Calculations on SmRh4B4 (No. 137) with r2SCAN yield a Sm 5d projected DOS at the Fermi level (states/eV per Sm atom) of 0.58, a Rh 4d projected DOS at the Fermi level (states/eV per Rh atom) of 0.59 and a B 2p projected DOS at the Fermi level (states/eV per B atom) of 0.29.

With r2SCAN, we obtain for Mg2Ni6N (No. 225) a magnetic moment per atom of 0.09 μ_B/atom.

With r2SCAN+rVV10, we obtain for Ta4TiSSe9 (No. 160) an atomic volume of 22.0 Å3/atom.

With PBEsol, we obtain for Sr2GaGe (No. 38) a lowest q = 0 optical phonon frequency ν_opt (minus sign if imaginary) of 93.61 cm^-1.

Calculations on Ti3CrB4 (No. 166) with PET-OMat-S (machine-learned potential) yield an atomic volume of 10.8 Å3/atom.

With r2SCAN+rVV10, we obtain for dinickel germanide (101) on manganese(II) fluoride (110) a d_min (film–substrate) of 2.01 Å and an interface dipole potential of -0.125 eV.

With r2SCAN+rVV10 with HSE06 band edges, we obtain for a zinc tin phosphide (100)/strontium orthotitanate (001) junction a valence band discontinuity ΔEv (positive if higher in ZnSnP2) of 2.55 eV and a conduction band discontinuity ΔEc (positive if higher in ZnSnP2) of 0.733 eV.

With r2SCAN+U, we obtain for GaCrF6 (No. 148) an average Ga vibrational frequency ωav of 259 cm^-1, an average Cr vibrational frequency ωav of 344 cm^-1 and an average F vibrational frequency ωav of 335 cm^-1.